Calculated properties

PBEsol+DMFT gives tetragonal Ga2 Mg1 Nb1 [P4/mmm] an electronic heat capacity coefficient γ of 5.020 mJ/(mol K²).

DFT (r2SCAN) predicts that tetragonal Cr1 O6 Rh1 Sn1 [P4₂nm] has an energy above hull of 71 meV/atom, a cohesive energy of 4.85 eV/atom, a states at Fermi level of 0.08 per eV per atom, an unenhanced Sommerfeld coefficient of 1.62 mJ/(mol K²), a density of 6.39 g/cm³ and a formation energy with spin-orbit coupling of -1.598 eV/atom.

DFT (r2SCAN) gives ScPtZn2 [Pmmn] an energy above hull of 24 meV/atom, a cohesive energy of 3.92 eV/atom, a states at Fermi level of 0.39 per eV per atom, an unenhanced Sommerfeld coefficient of 3.68 mJ/(mol K²), a density of 9.88 g/cm³ and a formation energy with spin-orbit coupling of -0.747 eV/atom.

r²SCAN+rVV10 gives hexagonal Bi5 Mn1 Pr3 [P6₃/mcm] an energy above hull of 69 meV/atom, a states at Fermi level of 0.37 per eV per atom, an unenhanced Sommerfeld coefficient of 7.92 mJ/(mol K²), a density of 9.64 g/cm³, a net moment without 4f moments of 3.89 μB per formula unit and a formation energy with spin-orbit coupling of -0.765 eV/atom.

PBEsol+DMFT predicts that CsCl-type CoSi [Pm-3m] (-0.8% uniaxial strain along [001]) has an electronic heat capacity coefficient γ of 6.806 mJ/(mol K²). Measurements on unstrained CoSi (P213) find a Sommerfeld coefficient of 1.3 mJ/(mol K²).

PBEsol+DMFT predicts that orthorhombic Al2 Co4 Cu1 Ni1 [Cmmm] has an electronic heat capacity coefficient γ of 78.488 mJ/(mol K²).

PBEsol+DMFT gives a (100)-oriented film of Co2 Hf2 Ir1 (about 10 Å thick (on the ordered crystal's own axes), with Ni for the outermost Co) an electronic heat capacity coefficient γ of 11.365 mJ/(mol K²).

r²SCAN+rVV10 gives monoclinic Pa1 Rb2 S4 Sc1 [P2/m] an energy above hull of 43 meV/atom, a cohesive energy of 4.98 eV/atom, a states at Fermi level of 0.44 per eV per atom, an unenhanced Sommerfeld coefficient of 8.32 mJ/(mol K²), a density of 4.65 g/cm³ and a formation energy with spin-orbit coupling of -1.851 eV/atom.

DFT (r2SCAN) predicts that orthorhombic Au3 Sc1 Zr2 [Cmmm] has an energy above hull of 55 meV/atom, a cohesive energy of 4.91 eV/atom, a states at Fermi level of 0.63 per eV per atom, an unenhanced Sommerfeld coefficient of 9.00 mJ/(mol K²), a density of 11.41 g/cm³ and a formation energy with spin-orbit coupling of -0.669 eV/atom.

DFT (r2SCAN) gives monoclinic In1 Pd1 Pt1 [P2₁/m] an energy above hull of 88 meV/atom, a cohesive energy of 4.52 eV/atom, a states at Fermi level of 0.40 per eV per atom, an unenhanced Sommerfeld coefficient of 2.82 mJ/(mol K²), a density of 13.85 g/cm³ and a formation energy with spin-orbit coupling of -0.437 eV/atom.

PBEsol+DMFT predicts that monoclinic Al4 Ir1 Pd1 [C2/m] has an electronic heat capacity coefficient γ of 3.372 mJ/(mol K²).

PBEsol+DMFT gives BaRh2Cd [R-3m] an electronic heat capacity coefficient γ of 5.456 mJ/(mol K²).